Computed values

diiridium phosphide (Fm-3m, cubic), (210)-oriented surface by DFT-r2SCAN -> surface energy 2.14 J/m2